* KN3 (100) (I4/mcm)/ScPO4 (100) (I41/amd) interface: r²SCAN+rVV10 work of separation 1.07 J/m², shortest distance across 2.30 Å, interface dipole -1.40 eV
* Sr2SnS4 (010) (Ama2)/HfSe2 (0001) (P-3m1) interface: r²SCAN+rVV10 work of separation 0.266 J/m², shortest distance across 3.19 Å, interface dipole -0.361 eV
* Au (100) (Fm-3m)/Ca4As2O (001) (I4/mmm) interface: r²SCAN+rVV10 (remark: this method failed a lab check: work of separation) work of separation 1.41 J/m²
* Pnma GeSe(001) on P21/c SrNb2O6(010): r²SCAN+rVV10 work of separation 0.656 J/m², shortest distance across 1.92 Å, interface dipole 0.381 eV
* Ti3Al (10-10) (P63/mmc)/ScN (100) (Fm-3m) interface: r²SCAN+rVV10 (remark: this method failed a lab check: work of separation) work of separation 2.10 J/m²
* Re (0001) deposited on MoN-terminated δ-MoN-type MoN (11−20): r²SCAN+rVV10 work of separation 4.38 J/m², work of adhesion (at most twice the metal's surface energy) 4.38 J/m², contact angle 68.6 degrees, spacing 1.99 Å
* Nb3Au (100) (Pm-3n)/Zr3AlN (021) (Cmcm) interface: r²SCAN+rVV10 work of separation 3.94 J/m², shortest distance across 2.50 Å, contact potential 0.521 eV
* BaTiO3 (11-20) (R3m)/NbBO4 (100) (I41/amd) interface: r²SCAN+rVV10 work of separation 1.89 J/m², shortest distance across 1.94 Å
* Nb4O5 (101) (P42/nmc)/ThO2 (111) (Fm-3m) interface: r²SCAN+rVV10 (remark: this method failed a lab check: work of separation) work of separation 1.53 J/m²
* Ag2O (110) (Pn-3m)/ScVO4 (101) (I41/amd) interface: r²SCAN+rVV10 work of separation 1.22 J/m², shortest distance across 2.05 Å, interface dipole -0.102 eV
* NbC (100) (Fm-3m)/ZrAl3 (001) (I4/mmm) interface: r²SCAN+rVV10 work of separation 2.18 J/m², shortest distance across 2.12 Å, contact potential -0.61 eV
* Ru (0001) deposited on scheelite-type BaWO4 (101): r²SCAN+rVV10 (remark: this method failed a lab check: a work of adhesion's change between two substrates) work of separation 0.68 J/m², work of adhesion (at most twice the metal's surface energy) 0.68 J/m², contact angle 142 degrees
* Ag2BaGeS4 (100) (I-42m)/La2O3 (0001) (P-3m1) interface: r²SCAN+rVV10 work of separation 0.67 J/m², shortest distance across 2.28 Å, interface dipole 0.90 eV
* GeAsSe (001) (Pnna)/Sc2O3 (100) (Ia-3) interface: r²SCAN+rVV10 work of separation 0.782 J/m², shortest distance across 1.78 Å, interface dipole 0.676 eV
* Pm-3m Fe4N(100) on C2/m Gd3BiO3(100): r²SCAN+rVV10 (remark: this method failed a lab check: work of separation) work of separation 1.97 J/m²
* Fm-3m Pt(111) on Cmc21 Mg2PN3(100): r²SCAN+rVV10 (remark: this method failed a lab check: work of separation) work of separation 1.97 J/m²
* Mo3B2 (100) (P4/mbm)/Ta2GaC (0001) (P63/mmc) interface: r²SCAN+rVV10 work of separation 5.38 J/m², shortest distance across 2.14 Å, contact potential -0.445 eV
* RbLuO2 (10-14) (R-3m)/ZrS3 (001) (P21/m) interface: r²SCAN+rVV10 work of separation 0.349 J/m², shortest distance across 3.30 Å, interface dipole -1.22 eV
* MgO (100) (Fm-3m)/HfSiO4 (110) (I41/amd) interface: r²SCAN+rVV10 work of separation 0.89 J/m², shortest distance across 2.08 Å, interface dipole -1.29 eV
* R-3m CuAlO2(01-12) on F-43m VFeSb(100): r²SCAN+rVV10 work of separation 1.28 J/m², shortest distance across 2.07 Å, interface dipole -0.03 eV
* Mo2N (101) (I41/amd)/GaN (110) (F-43m) interface: r²SCAN+rVV10 (remark: this method failed a lab check: work of separation) work of separation 3.68 J/m²
* W (110) (Im-3m)/Si (110) (Fd-3m) interface: r²SCAN+rVV10 (remark: this method failed a lab check: work of separation) work of separation 4.17 J/m²
* La2BiO2 (101) (I4/mmm)/La2TiO5 (100) (Pnma) interface: r²SCAN+rVV10 (remark: this method failed a lab check: work of separation) work of separation 1.24 J/m²
* Mo5Si3 (110) (I4/mcm)/Hf3Si2 (100) (P4/mbm) interface: r²SCAN+rVV10 work of separation 4.25 J/m², shortest distance across 2.40 Å, contact potential 1.08 eV
* Ti2GaN (0001) (P63/mmc)/HfO2 (010) (Pbca) interface: r²SCAN+rVV10 (remark: this method failed a lab check: work of separation) work of separation 3.23 J/m²
* AlGaN2 (100) (Pmc21) [wurtzite (11-20)]/AlGa3N4 (010) (Cm) [wurtzite (11-20)] interface: r²SCAN+rVV10 work of separation 4.90 J/m², shortest distance across 1.88 Å, interface dipole -0.24 eV
* SiSe2 (010) (Ibam)/Y3Al5O12 (100) (Ia-3d) interface: r²SCAN+rVV10 work of separation 0.416 J/m², shortest distance across 2.51 Å, interface dipole -0.598 eV
* Im-3m Cr(100) on Im-3m Ta(100): r²SCAN+rVV10 work of separation 3.39 J/m², shortest distance across 2.40 Å, contact potential -0.134 eV
* LuPO4 (100) (I41/amd)/HfSiO4 (100) (I41/amd) interface: r²SCAN+rVV10 work of separation 2.37 J/m², shortest distance across 2.16 Å, interface dipole -0.331 eV
* Ta (110) deposited on C-terminated antiperovskite-type Ti3AlC (001): r²SCAN+rVV10 work of separation 4.28 J/m², work of adhesion (at most twice the metal's surface energy) 4.28 J/m², contact angle 60 degrees, spacing 1.71 Å
* InBi (001) (P4/nmm)/Ag (111) (Fm-3m) interface: r²SCAN+rVV10 work of separation 0.970 J/m², shortest distance across 2.89 Å, contact potential -0.0884 eV
* MoO2 (101) (P42/mnm)/BaMg2P2 (0001) (P-3m1) interface: r²SCAN+rVV10 (remark: this method failed a lab check: work of separation) work of separation 1.66 J/m²